Calculated properties

Calculations on the SiC(110) (F-43m)/cubic Ho2O3(110) heterojunction with r2SCAN+rVV10 with HSE06 band edges (remark: 4f levels left out) yield a valence offset (film less substrate) of 1.88 eV and a conduction offset (film less substrate) of -1.44 eV.